HoPtSb [F-43m], holes by r²SCAN+SOC (remark: The undoped crystal's own electrons and holes change the coefficient by 10 μV/K or more up to 10¹⁹ per cm³ at 600 K and up to 10¹⁹ at 900 K, and the second set's often at heavier doping and lower temperature too. Those values hang on the gap, and on giving electrons and holes the same relaxation time. In the DFT code and without spin-orbit coupling, HSE06 gives these bands a gap of 0.74 eV) → maximum S²σ/τ at 300 K 3.6 ×10¹⁰ W/(m K² s), maximum S²σ/τ at 600 K 11 ×10¹⁰ W/(m K² s), maximum S²σ/τ at 900 K 25 ×10¹⁰ W/(m K² s)
Sb2Se3 [Fdd2], holes by r²SCAN+SOC (remark: The undoped crystal's own electrons and holes change the coefficient by 10 μV/K or more up to 10¹⁸ per cm³ at 300 K, up to 10¹⁹ at 600 K and up to 10²⁰ at 900 K, and the second set's often at heavier doping and lower temperature too. Those values, of which some even have their sign reversed, hang on the gap, and on giving electrons and holes the same relaxation time. r2SCAN usually makes a gap too narrow. HSE06 gives these bands a gap of 0.39 eV) → maximum S²σ/τ at 300 K 19 ×10¹⁰ W/(m K² s), maximum S²σ/τ at 600 K 49 ×10¹⁰ W/(m K² s), maximum S²σ/τ at 900 K 70 ×10¹⁰ W/(m K² s)
monoclinic SnNS [P2₁/c, monoclinic], electron carriers by HSE06+SOC → peak relaxation-time-normalized power factor at 300 K with S at least 100 μV K⁻¹ in absolute value 16 ×10¹⁰ W/(m K² s)
chalcopyrite-type CuPN₂, electron carriers by HSE06+SOC → maximum S²σ/τ at 300 K 2.6 ×10¹⁰ W/(m K² s), maximum S²σ/τ at 600 K 7.4 ×10¹⁰ W/(m K² s), maximum S²σ/τ at 900 K 13 ×10¹⁰ W/(m K² s)
BaAu2(SO4)4 [C2/m], electrons by HSE06+SOC (remark: The electrons are so heavy that they may hop rather than move in bands, which the calculation assumes) → maximum S²σ/τ at 300 K 2.5 ×10¹⁰ W/(m K² s), maximum S²σ/τ at 600 K 2.6 ×10¹⁰ W/(m K² s), maximum S²σ/τ at 900 K 2.9 ×10¹⁰ W/(m K² s)
Zn2Ta2O7 [C2/m], holes by r²SCAN+SOC → maximum S²σ/τ at 300 K 14 ×10¹⁰ W/(m K² s), maximum S²σ/τ at 600 K 28 ×10¹⁰ W/(m K² s), maximum S²σ/τ at 900 K 35 ×10¹⁰ W/(m K² s)
orthorhombic La₃AsS₆ [Cmc2₁, orthorhombic], electron carriers by r²SCAN+SOC → maximum S²σ/τ at 300 K 8.7 ×10¹⁰ W/(m K² s), maximum S²σ/τ at 600 K 12 ×10¹⁰ W/(m K² s), maximum S²σ/τ at 900 K 13 ×10¹⁰ W/(m K² s)
CuNbO3 [C2/m], holes by r²SCAN+SOC (remark: The undoped crystal's own electrons and holes change the coefficient by 10 μV/K or more up to 10¹⁹ per cm³ at 900 K, and the second set's often at heavier doping and lower temperature too. Those values, of which some even have their sign reversed, hang on the gap, and on giving electrons and holes the same relaxation time. r2SCAN usually makes a gap too narrow. HSE06 gives these bands a gap of 2.19 eV; The holes are so heavy that they may hop rather than move in bands, which the calculation assumes) → maximum S²σ/τ at 300 K 7.1 ×10¹⁰ W/(m K² s), maximum S²σ/τ at 600 K 7.2 ×10¹⁰ W/(m K² s), maximum S²σ/τ at 900 K 6.2 ×10¹⁰ W/(m K² s)
LuTa3O9 [P21/m], holes by HSE06+SOC → maximum S²σ/τ at 300 K 25 ×10¹⁰ W/(m K² s), maximum S²σ/τ at 600 K 32 ×10¹⁰ W/(m K² s), maximum S²σ/τ at 900 K 32 ×10¹⁰ W/(m K² s)
monoclinic BiSb₃S₆ [P2₁/m, monoclinic], electron carriers by r²SCAN+SOC (remark: The undoped crystal's own electrons and holes change the coefficient by 10 μV/K or more up to 10¹⁸ per cm³ at 900 K, and the second set's often at heavier doping and lower temperature too. Those values hang on the gap, and on giving electrons and holes the same relaxation time. r2SCAN usually makes a gap too narrow. HSE06 gives these bands a gap of 1.24 eV) → maximum S²σ/τ at 300 K 4.1 ×10¹⁰ W/(m K² s), maximum S²σ/τ at 600 K 8.7 ×10¹⁰ W/(m K² s), maximum S²σ/τ at 900 K 13 ×10¹⁰ W/(m K² s)
tetragonal YInWO₆ [P4₂nm, tetragonal], p-type carriers by HSE06+SOC → maximum S²σ/τ at 300 K 6.0 ×10¹⁰ W/(m K² s), maximum S²σ/τ at 600 K 14 ×10¹⁰ W/(m K² s), maximum S²σ/τ at 900 K 22 ×10¹⁰ W/(m K² s)
RbBe2P3O10 [C2/c], holes by r²SCAN+SOC (remark: The holes are so heavy that they may hop rather than move in bands, which the calculation assumes) → maximum S²σ/τ at 300 K 3.0 ×10¹⁰ W/(m K² s), maximum S²σ/τ at 600 K 1.9 ×10¹⁰ W/(m K² s), maximum S²σ/τ at 900 K 1.5 ×10¹⁰ W/(m K² s)
rhombohedral ordered Mg₀.₅Zn₀.₅Se [R3m, rhombohedral], p-type carriers by r²SCAN+SOC → maximum S²σ/τ at 300 K 8.3 ×10¹⁰ W/(m K² s), maximum S²σ/τ at 600 K 25 ×10¹⁰ W/(m K² s), maximum S²σ/τ at 900 K 49 ×10¹⁰ W/(m K² s)
triclinic BaAg₂SnSe₃S [P1, triclinic], electron carriers by HSE06+SOC → peak relaxation-time-normalized power factor at 300 K with S at least 100 μV K⁻¹ in absolute value 2.2 ×10¹⁰ W/(m K² s), peak relaxation-time-normalized power factor at 600 K with S at least 100 μV K⁻¹ in absolute value 6.2 ×10¹⁰ W/(m K² s), peak relaxation-time-normalized power factor at 900 K with S at least 100 μV K⁻¹ in absolute value 16 ×10¹⁰ W/(m K² s)
monoclinic ordered AgAlSe₀.₅S₁.₅ [C2, monoclinic], p-type carriers by r²SCAN+SOC → maximum S²σ/τ at 300 K 26 ×10¹⁰ W/(m K² s), maximum S²σ/τ at 600 K 32 ×10¹⁰ W/(m K² s), maximum S²σ/τ at 900 K 32 ×10¹⁰ W/(m K² s)
rhombohedral Zn₃Al₂Te₆ [R3, rhombohedral], electron carriers by r²SCAN+SOC → maximum S²σ/τ at 300 K 40 ×10¹⁰ W/(m K² s), maximum S²σ/τ at 600 K 76 ×10¹⁰ W/(m K² s), maximum S²σ/τ at 900 K 110 ×10¹⁰ W/(m K² s)
tetragonal MgCuAs [P4/nmm, tetragonal], electron carriers by HSE06+SOC → maximum S²σ/τ at 300 K 6.2 ×10¹⁰ W/(m K² s), maximum S²σ/τ at 600 K 20 ×10¹⁰ W/(m K² s), maximum S²σ/τ at 900 K 45 ×10¹⁰ W/(m K² s)
β-SnS, electron carriers by r²SCAN+SOC (remark: The undoped crystal's own electrons and holes change the coefficient by 10 μV/K or more up to 10¹⁸ per cm³ at 600 K and up to 10¹⁹ at 900 K, and the second set's often at heavier doping and lower temperature too. Those values, of which some even have their sign reversed, hang on the gap, and on giving electrons and holes the same relaxation time. r2SCAN usually makes a gap too narrow. HSE06 gives these bands a gap of 0.55 eV) → peak relaxation-time-normalized power factor at 300 K with S at least 100 μV K⁻¹ in absolute value 4.2 ×10¹⁰ W/(m K² s), peak relaxation-time-normalized power factor at 600 K with S at least 100 μV K⁻¹ in absolute value 12 ×10¹⁰ W/(m K² s)
β-Si₃N₄, p-type carriers by r²SCAN+SOC → maximum S²σ/τ at 300 K 8.4 ×10¹⁰ W/(m K² s), maximum S²σ/τ at 600 K 22 ×10¹⁰ W/(m K² s), maximum S²σ/τ at 900 K 38 ×10¹⁰ W/(m K² s)
orthorhombic Ba₂ZnBi₂ [Ibam, orthorhombic], p-type carriers by HSE06+SOC → maximum S²σ/τ at 300 K 2.8 ×10¹⁰ W/(m K² s), maximum S²σ/τ at 600 K 9.2 ×10¹⁰ W/(m K² s), maximum S²σ/τ at 900 K 16 ×10¹⁰ W/(m K² s)
cubic NiSi₆₄ [P4̄3m, cubic], electron carriers by r²SCAN+SOC (remark: The undoped crystal's own electrons and holes change the coefficient by 10 μV/K or more up to 10¹⁸ per cm³ at 600 K and up to 10¹⁹ at 900 K, and the second set's often at heavier doping and lower temperature too. Those values hang on the gap, and on giving electrons and holes the same relaxation time. HSE06 gives these bands a gap of 0.98 eV) → maximum S²σ/τ at 300 K 6.9 ×10¹⁰ W/(m K² s), maximum S²σ/τ at 600 K 19 ×10¹⁰ W/(m K² s), maximum S²σ/τ at 900 K 38 ×10¹⁰ W/(m K² s)
C11b WSi₂, p-type carriers by r²SCAN+SOC (remark: The undoped crystal's own electrons and holes change the coefficient by 10 μV/K or more up to 10²⁰ per cm³ at 300 K, up to 10²¹ at 600 K and up to 10²¹ at 900 K, and the second set's often at heavier doping and lower temperature too. Those values, of which some even have their sign reversed, hang on the overlap, and on giving electrons and holes the same relaxation time. HSE06 gives these bands no gap) → maximum S²σ/τ at 300 K 0.082 ×10¹⁰ W/(m K² s), maximum S²σ/τ at 600 K 0.61 ×10¹⁰ W/(m K² s), maximum S²σ/τ at 900 K 1.9 ×10¹⁰ W/(m K² s)
monoclinic AlNbO₄ [C2/m, monoclinic], electron carriers by r²SCAN+SOC → peak relaxation-time-normalized power factor at 300 K with S at least 100 μV K⁻¹ in absolute value 7.5 ×10¹⁰ W/(m K² s)
monoclinic In₂F₃ [C2/m, monoclinic], p-type carriers by HSE06+SOC → maximum S²σ/τ at 300 K 6.9 ×10¹⁰ W/(m K² s), maximum S²σ/τ at 600 K 17 ×10¹⁰ W/(m K² s), maximum S²σ/τ at 900 K 26 ×10¹⁰ W/(m K² s)